Q: What does optB88-vdW give for rock-salt NaCl (+1.5% biaxial strain in the (001) plane)?
A: The lowest zone-center optical phonon frequency (negative if imaginary) is 156.2 cm⁻¹.

Task: estimate the PBEsol result for cubic LiI (-2% uniaxial strain along [001]).
Answer: lowest zone-center optical phonon frequency (negative if imaginary) 150.5 cm⁻¹

Task: estimate the PBEsol result for altaite (PbTe) (+1.5% biaxial strain in the (001) plane).
Answer: lowest zone-center optical phonon frequency (negative if imaginary) 19.07 cm⁻¹

Task: estimate the PBEsol result for LaI3 (lanthanum iodide) (Fm-3m, cubic).
Answer: lowest zone-center optical phonon frequency (negative if imaginary) -45.72 cm⁻¹